Simulation summary

1T-platinum disulfide / B3LYP (remark: it relaxed far from the starting structure) / computed bandgap energy 2.93 eV; vs expt.: band gap 0.95 eV (layer-type structure)
CaAgSeBr (R-3m, rhombohedral) / HSE06 / computed bandgap energy 2.63 eV
YRhNi2 (C2/m, monoclinic) / HSE12 (remark: doubtful: it relaxed to a cell whose proportions differ from the given one's by over 8%) / computed bandgap energy 0.00 eV
TiNi2Al3 (P4/mmm, tetragonal) / r2SCAN / computed bandgap energy 0.00 eV
Sr11Ru10O33 (P-1, triclinic) / HSE06 / computed bandgap energy 0.68 eV
LuMoN3 (Cmcm), on the lattice of BiMoN3 / HSE06 / computed bandgap energy 1.29 eV
CuAl3Sb2Te2 (P-4m2) / HISS / computed bandgap energy 1.96 eV
LaAsO3 (R3m) / r2SCANh / computed bandgap energy 5.19 eV
La3Al4Ge6 (P-3m1, trigonal) / r2SCAN / computed bandgap energy 0.00 eV
CdSn4Te5 (I4/mmm, tetragonal) / PBEsol / computed bandgap energy 0.00 eV
Sr2AsI (R-3m, rhombohedral), -1.5% strain applied along the [1-100] axis / DD-PBE0+SOC / computed bandgap energy 2.41 eV
(10-10) ScAuIn surface (P-62m, hexagonal), 4.4 Å thick film / r2SCAN+SOC / computed bandgap energy 0.00 eV
(001) Zr6Ru5Pd surface (Immm, orthorhombic), 20.7 Å thick film / vdW-DF3-opt2 / computed bandgap energy 0.00 eV
MoAs2S (C2/m, monoclinic) / HSE06 / computed bandgap energy 0.00 eV
CuInGe2O6 (R3, rhombohedral) / LDA / computed bandgap energy 0.00 eV
Fe14CoPt (I4/mmm) / r2SCAN / computed bandgap energy 0.00 eV